Computed values

Crystal, Space group, Functional, Cell volume V [Å³], Number of atoms in the cell, Volume per atom [Å³]
Ca3SbBrCl2, P4/mmm, WC, 209.4, 7, 29.92